{"compound": "Hf3Se", "space_group": "Cmcm", "method": "DFT-HSE06", "min. optical phonon freq. at Γ (imag. as negative) [cm-1]": 72.86}
{"compound": "HfTi2GeC4", "space_group": "P3m1", "method": "SevenNet-0 (machine-learned potential)", "remark": "doubtful: it relaxed to a cell whose proportions differ from the given one's by over 8%", "min. optical phonon freq. at Γ (imag. as negative) [cm-1]": 86.05}
{"compound": "Cs2ThSnS4", "space_group": "P2/m", "method": "DFT-PBEsol", "min. optical phonon freq. at Γ (imag. as negative) [cm-1]": 37.37, "mean clamped-ion dielectric constant": 6.184, "static refractive index n(0) averaged over directions": 2.487}
{"compound": "LiScNiSi", "space_group": "F-43m", "system": "+2.4% biaxial strain in the (001) plane, other dimensions held", "method": "BLYP", "remark": "doubtful: the differences between the cells may be largely numerical noise or rounding", "min. optical phonon freq. at Γ (imag. as negative) [cm-1]": 168.8}
{"compound": "Pb-Sn compound PbSn", "space_group": "R-3m", "system": "-2% uniaxial strain parallel to [1-100]", "method": "DFT-PBEsol", "min. optical phonon freq. at Γ (imag. as negative) [cm-1]": 18.55}
{"compound": "TiCr2", "space_group": "Fd-3m", "system": "+1% uniaxial strain along [111], other dimensions held", "method": "DFT-PBEsol", "min. optical phonon freq. at Γ (imag. as negative) [cm-1]": 230.8}
{"compound": "Ti4S2Se5Te", "space_group": "P3m1", "system": "on the lattice of Hf4S2Se5Te", "method": "r²SCAN+D3(BJ)", "min. optical phonon freq. at Γ (imag. as negative) [cm-1]": 12.19}
{"compound": "Mg-Y-Hg-Au compound Mg2Y2HgAu3", "space_group": "I4mm", "method": "PET-MAD-S 1.6 (machine-learned potential)", "min. optical phonon freq. at Γ (imag. as negative) [cm-1]": 29.78}
{"compound": "Pd-Au-Zn compound Pd3AuZn4", "space_group": "P4/mmm", "method": "DFT-PBEsol", "min. optical phonon freq. at Γ (imag. as negative) [cm-1]": 53.41, "phonon-induced electrical resistivity parallel to the basal plane at 300 K [micro-ohm cm]": 8.774, "phonon-induced electrical resistivity in the c direction at 300 K [micro-ohm cm]": 6.181, "electron-phonon coupling strength λ": 0.323, "electron mean free path at 300 K [nm]": 18.20}
{"compound": "InS (indium monosulfide)", "space_group": "Pnnm", "method": "DFT-PBEsol", "min. optical phonon freq. at Γ (imag. as negative) [cm-1]": 40.44, "mean clamped-ion dielectric constant": 10.55, "static refractive index n(0) averaged over directions": 3.248}
{"compound": "SbAlF6", "space_group": "R-3", "method": "DFT-HSE06", "min. optical phonon freq. at Γ (imag. as negative) [cm-1]": 72.50}
{"compound": "Fe-Ir compound Fe4Ir", "space_group": "I4/m", "system": "+2% uniaxial strain parallel to [110]", "method": "DFT-PBEsol", "min. optical phonon freq. at Γ (imag. as negative) [cm-1]": 163.9}
{"compound": "HgSn2ZnTe4 (mercury tin zinc telluride)", "space_group": "C2/m", "method": "DFT-r2SCAN", "min. optical phonon freq. at Γ (imag. as negative) [cm-1]": 35.96}
{"compound": "L12 zirconium trialuminide", "space_group": "Pm-3m", "method": "EAM (force field)", "min. optical phonon freq. at Γ (imag. as negative) [cm-1]": 91.91}
{"compound": "In2Ga3As3Sb2", "space_group": "R3m", "method": "DFT-r2SCAN", "min. optical phonon freq. at Γ (imag. as negative) [cm-1]": 30.40}
{"compound": "Pd-Au compound Pd3Au", "space_group": "I4/mmm", "system": "under 8 GPa pressure", "method": "optB88-vdW", "min. optical phonon freq. at Γ (imag. as negative) [cm-1]": 129.9}
{"compound": "Mg4SSe2Te", "space_group": "C2/m", "method": "DFT-PBEsol", "min. optical phonon freq. at Γ (imag. as negative) [cm-1]": 82.16}
{"compound": "AgCu5", "space_group": "P4/mmm", "method": "EAM (force field)", "min. optical phonon freq. at Γ (imag. as negative) [cm-1]": 77.93}
{"compound": "Cu2NiSiS4", "space_group": "I-42m", "method": "DFT-PBEsol", "remark": "not the ground state", "min. optical phonon freq. at Γ (imag. as negative) [cm-1]": 87.15}
{"compound": "WH (tungsten monohydride)", "space_group": "P63/mmc", "system": "-4.5% equibiaxial strain in (0001)", "method": "HISS+SOC", "min. optical phonon freq. at Γ (imag. as negative) [cm-1]": 162.4}
{"compound": "InGa6P7 (indium gallium phosphide)", "space_group": "R3m", "system": "+2% equibiaxial strain in (0001)", "method": "DFT-PBEsol", "min. optical phonon freq. at Γ (imag. as negative) [cm-1]": 40.29}
{"compound": "Ta-Mo compound TaMo6", "space_group": "R-3m", "system": "-2% equibiaxial strain in (0001)", "method": "DFT-r2SCAN", "min. optical phonon freq. at Γ (imag. as negative) [cm-1]": 157.7}
{"compound": "Cd2Sn3O8 (cadmium tin oxide)", "space_group": "C2/m", "method": "SevenNet-0 (machine-learned potential)", "min. optical phonon freq. at Γ (imag. as negative) [cm-1]": 84.66}
{"compound": "In4As3Sb", "space_group": "R3m", "system": "-1.5% biaxial strain in the (0001) plane", "method": "DFT (LDA)", "min. optical phonon freq. at Γ (imag. as negative) [cm-1]": 29.80}